Calculated properties

Task: estimate the r²SCAN result for Ti3MoC4 (space group Cmmm).
Answer: magnetic moment per atom 0.00 μB/atom

Task: estimate the HSE result for Hf on Nb's site in amorphous Nb2O5 (mean over sites) (remark: this method missed its lab check; a learned potential made the glass).
Answer: vertical CTL (0 → -1) vs. VBM 2.70 eV and vertical charge transition level below the CBM, charge 0 to -1 1.59 eV

Q: What does r²SCAN give for Cu2 Sc1 Y1 (space group P4/mmm)?
A: The occupation n_4d per Y atom is 2.4, the occupied Y 4d band center relative to the Fermi level is -2.16 eV, the occupation n_3d per Sc atom is 1.8, the occupied Sc 3d band center relative to the Fermi level is -1.68 eV, the occupation n_3d per Cu atom is 9.7 and the occupied Cu 3d band center relative to the Fermi level is -3.24 eV.

Task: estimate the r²SCAN result for RbMg(CO3)F (space group P-62m).
Answer: density of states effective mass for electrons 0.56 m0, conduction band effective density of states Nc at 300 K 1.1e+19 cm^-3, energy of the next conduction band above the lowest one 0.75 eV, valence-band hole effective mass 3.4 m0, effective hole mass for density of states calculations 6.3 m0 and effective valence band density of states (300 K) 4e+20 cm^-3